We ran PET-OMat-S (machine-learned potential) on Mg3CdGeO6 (space group R3m) (remark: without LO-TO splitting) and found that its highest zone-center phonon is 661 cm⁻¹.
When neutral V_Ca (site 1 of 3) in Ca5CoO6 (space group C2/m) (cell size N_atoms = 36) is calculated with DFT-LDA, the net spin moment of the cell is 11 μB and the largest spin moment on one atom is 2.798 μB.
We ran r²SCAN on Ti4AuC3 (space group P63/mmc) and found that its permittivity at 633 nm (ε1) is -0.89 and its permittivity at 633 nm (ε2) is 18.
We ran r2SCAN+rVV10 on MoSe2 monolayer in contact with Ir(111) and found that its unrelaxed work of separation is 1.224 J/m², its spacing is 2.461 Å, its work function of the contact is 5.604 eV and its change of vacuum level on adding the sheet is -0.927 eV.
When C24H34N2O10 (space group P-1) is calculated with r2SCAN+rVV10 shifted to the HSE06 gap, the refractive index at 589 nm (at 14° from a) is 1.57, the refractive index at 589 nm (at 47° from c) is 1.74 and the refractive index at 589 nm (at 30° from b) is 1.79.
We ran HSE06+SOC on n-type carriers in Li3VO4·8H2O (space group P1) (remark: The electrons are so heavy that they may hop rather than move in bands, which the calculation assumes) and found that its Seebeck coefficient at 600 K (doping 1e+18 per cm³) is -824 μV/K, its Seebeck coefficient at 600 K (doping 1e+19 per cm³) is -626 μV/K, its Seebeck coefficient at 600 K (doping 1e+20 per cm³) is -427 μV/K and its Seebeck coefficient at 600 K (doping 1e+21 per cm³) is -224 μV/K.
We ran r²SCAN on Sc2Ni2Ge3 (space group Cmcm) and found that its volume is 15.7 Å³ per atom.
When the (31-1) Ca2Zr3O8 surface (space group C2/m) (O-terminated, with O and ZrO beneath) is calculated with r²SCAN, the surface energy is 0.92 J/m².
We ran r²SCAN on Nb5Ru6Sn (space group Immm) and found that its permittivity at 633 nm (ε1) is 11 and its permittivity at 633 nm (ε2) is 34.
We ran G₀W₀@r2SCAN (with r2SCAN's spin-orbit coupling added) on Mg2HgSe3 (space group Imm2) and found that its theoretical least direct gap by G0W0 with spin-orbit coupling is 2.54 eV and its theoretical excess of the least direct gap over the band gap by G0W0 with spin-orbit coupling is 0.00 eV.
We ran r2SCAN+rVV10 on a Fm-3m Pt(110)/Fd-3m La2Zr2O7(110) stack and found that its shortest distance across is 2.03 Å and its interface dipole is 2.00 eV.
We ran HSE on Ba3SrRe2O9 (space group P63/m) and found that its sizes of the largest moments within atomic spheres (Re) is 0.39 μB.
We ran r2SCAN+rVV10 on LiCmPo2 (space group R-3m) and found that its largest spin moment within a sphere is 6.87 μB.
When ZrCu2Al2 (space group I4/mmm) is calculated with r²SCAN, the resistivity times mean free path along worst axis is 12.4 ×10⁻¹⁶ Ω m².
When La2PdSn3 (space group Cm) is calculated with r²SCAN, the permittivity at 633 nm (ε1) is -1.9 and the permittivity at 633 nm (ε2) is 22.
We ran r²SCAN on Lu2CoGe2 (space group C2/m) and found that its elastic constant (C11) is 197 GPa, its elastic constant (C12) is 57.9 GPa, its elastic constant (C13) is 49.7 GPa, its elastic constant (C22) is 196 GPa, its elastic constant (C23) is 70.9 GPa and its elastic constant (C33) is 178 GPa.
When the (001) CsTl surface (space group Fddd) (Cs-terminated, with Cs and 2 Tl beneath) is calculated with r²SCAN, the filled surface states above valence top is 0.14 eV and the tensile surface stress averaged over directions is 0.2 N/m.
When Sc2WO6 (space group P321) is calculated with r²SCAN, the largest shear thickness coupling k2 is 1.8 %, the largest clamped film e31f is 1.16 C/m² and the largest harvesting figure is 4.9 GPa.
When Bi_i in BiScTe3 (space group R3m) is calculated with r2SCAN+rVV10 with HSE06 band edges (remark: further charges may be stable), the transition level above valence band (+3/+2) is 0.29 eV and the transition level below conduction band (+3/+2) is 1.00 eV.
We ran r2SCAN+U shifted to the HSE06 gap on Mn7CrO16 (space group P2/m) and found that its refractive index at long wavelengths is 2.42, its electronic permittivity is 5.88, its refractive index at 589 nm is 2.63, its birefringence at long wavelengths is 0.046, its birefringence at 589 nm is 0.139 and its onset of direct absorption at 1 per μm is 2.32 eV.
When MgMn2S4 (space group Imma) is calculated with r2SCAN shifted to the HSE06 gap, the refractive index at long wavelengths is 2.99, the electronic permittivity is 8.93, the refractive index at 589 nm is 3.65, the birefringence at long wavelengths is 0.339, the birefringence at 589 nm is 1.069 and the onset of direct absorption at 1 per μm is 1.14 eV.
When Zn4O3Te (space group I-42m) is calculated with CAM-B3LYP, the volume is 15.1 Å³ per atom.
We ran r²SCAN on Hf3GeO8 (space group I-42m) and found that its electronic permittivity is 4.52, its ionic permittivity is 17.7, its refractive index is 2.13, its birefringence is 0.078, its reflectance below the gap is 0.130 and its electronic polarisability is 16.7 Å³ per formula unit.
We ran r²SCAN on MgGaON (space group Pca21) and found that its highest phonon frequency is 748 cm-1, its highest longitudinal phonon frequency at gamma is 748 cm-1, its mean phonon frequency is 407 cm-1, its Debye temperature of the mean phonon frequency is 780 K, its widest phonon gap is 31 cm-1 and its zero point energy is 75.7 meV/atom.
We ran LAK on WPtCd (space group P4/nmm) (+1.5% biaxial strain in the (001) plane) and found that its density of states within about 0.2 eV of the Fermi level is 0.478 states/eV per atom.
When Ge6S5Se (space group C2/m) is calculated with HLE17 (remark: doubtful), the electron effective mass is 0.19 electron masses.
We ran r²SCAN on NaInS2 (space group R-3m) and found that its nearest neighbours (In–S) is 2.65 Å and its nearest neighbours (Na–S) is 2.88 Å.
We ran PBEsol+DMFT at 600 K with a fixed double counting, paramagnetic on TcMn2B (space group Cmcm) (double counting: fixed, bands: pbesol, kelvin: 600) and found that its paramagnet's gap by DMFT is 0.0 eV, its mass enhancement by DMFT is 2.66, its electronic heat capacity coefficient γ by DMFT, per formula unit is 33.7 mJ/(mol K²), its paramagnet's largest lasting local moment along one axis by DMFT is 1.24 μB and its largest instantaneous local moment along one axis by DMFT is 2.34 μB.
We ran r2SCAN+rVV10 on CoAlO3 (space group R-3) and found that its volume is 8.5 Å³ per atom.
We ran r2SCAN+rVV10 on amorphous Si23.4B6.4Y4.2Al3.8O49.8N12.4 (remark: a learned potential made the glass) and found that its longitudinal speed of sound is 6.40 km/s and its transverse speed of sound is 3.74 km/s.
When Mn(BF4)F (space group C2/c) is calculated with r2SCAN+U shifted to the HSE06 gap, the refractive index at long wavelengths is 1.38, the electronic permittivity is 1.90, the refractive index at 589 nm is 1.38, the birefringence at long wavelengths is 0.025, the birefringence at 589 nm is 0.026 and the Abbe number is 99.
When the interface of KNbO3 with CaZrO3, coherently strained to (001)-oriented CaZrO3 is calculated with a dielectric-dependent hybrid+SOC (remark: this method failed a lab check: barrier for electrons), the electron barrier from the first layer into the second is 2.739 eV.